Calculated properties

Zr₄CSb₂P in P3̄m1, #164 / r²SCAN / mean Bader effective charge Q_B of Zr 1.62 e / mean Bader effective charge Q_B of C -2.18 e / mean Bader effective charge Q_B of Sb -1.22 e / mean Bader effective charge Q_B of P -1.86 e
MgPtAl in P6₃/mmc, #194 / revTPSS / electronic density of states near the Fermi level (within about 0.4 eV) 0.306 states/eV per atom
BaIr₈P₄ in P1̄, #2, point defect Te_P, 1 of 8 replaced / TM (remark: doubtful: it includes the strain energy of another functional's geometry) / energy of substitution 2.2 eV
Sn6GeSi5 in P3m1, -0.75% biaxial strain in the (11-20) plane / PET-MAD-S 1.6+D3(BJ) (machine-learned potential) / energy relative to the unstrained structure 1.081 meV/atom / average of the two in-plane principal stresses (tension taken as positive) -0.848 GPa
amorphous Si₀.₅₆Al₀.₂₅Ta₀.₁₉O₁.₂₂₂N₀.₄₉₉ / r²SCAN (remark: a learned potential made the glass) / formation energy per atom -2.329 eV atom⁻¹
C15H15CuNO5 in P21 / r2SCAN+rVV10 / V/N 9 Å³/atom
NiTi in P2₁/m, #11, -1% [100] uniaxial strain / TASK / electronic density of states near the Fermi level (within about 0.2 eV) 0.418 states/eV per atom / average Fermi velocity 3.021 10⁵ m/s
ScPtZn3 in Pm-3m / r²SCAN / interband imaginary permittivity ε″ at 0.5 eV 124 / interband imaginary permittivity ε″ at 0.75 eV 51 / interband imaginary permittivity ε″ at 1 eV 24 / interband imaginary permittivity ε″ at 1.25 eV 27 / interband imaginary permittivity ε″ at 1.5 eV 25 / interband imaginary permittivity ε″ at 2 eV 14
MnNiZn₆ in Fm3̄m, #225 / MS-B86bl (remark: not the ground state) / magnetization M 0.3 μ_B/atom
Zn3BeTe4 in P-43m / Boltzmann equation in r2SCAN+rVV10 / r2SCAN BTE coherent share of κ_lat at room temperature 0.90 % / κ_L anisotropy (max/min) at room temperature from the r²SCAN phonon BTE 1.00 / r2SCAN BTE phonon thermal conductivity κ_ph in the direction of poorest heat conduction at room temperature 16.42 W/mK / r2SCAN BTE mode-averaged phonon linewidth normalized by frequency at room temperature 0.66 % / isotropically averaged lattice contribution to the thermal conductivity at room temperature (vdW-corrected r2SCAN) 16.4 W/mK
La₃Au₇Si₄ in C2/m, #12 / r²SCAN / hyperbolic spectral bandwidth Δ(ħω) 0.00 eV / absorptive part ε_2 of the interband dielectric function averaged from 800 to 2500 nm 33
RbNbBr₃Cl₃ in R3m, #160 / r2SCAN+rVV10 / size of the Nb NMR quadrupolar coupling C_Q 0.733 MHz / Nb NQR frequency ν_NQR (highest line) 0.122 MHz / principal component of the electric field gradient at the bromine site 17.1 ×10²¹ V/m² / electric field gradient asymmetry η at the bromine nucleus 0.34 / size of the Br NMR quadrupolar coupling C_Q 128 MHz / Br NQR frequency ν_NQR (highest line) 65.2 MHz